ZnGe5As2 in P-4m2
functional: r2SCAN+rVV10
density: 5.34 g/cm³
energy above competing phases: 19 meV/atom
cohesive energy: 3.60 eV/atom

orthorhombic CaO₃V
functional: r2SCAN+U
density: 4.28 g/cm³
energy above competing phases: -6 meV/atom
experimental value: density 4.291 g/cm³ (perovskite type, X-ray cell volume)

MgPdSn in Pnma, no. 62
functional: DFT (r2SCAN)
density: 6.64 g/cm³
energy above competing phases: 29 meV/atom
cohesive energy: 3.54 eV/atom
states at Fermi level: 0.38 per eV per atom

Si₃Ta₄ in P6/mmm, no. 191
functional: DFT (r2SCAN)
density: 12.63 g/cm³
cohesive energy: 6.76 eV/atom
states at Fermi level: 0.629 per eV per atom